Task: estimate the DFT (r2SCAN) result for SrIr2 (Fd-3m).
Answer: unit cell volume (Z = 8) 455.9 Å³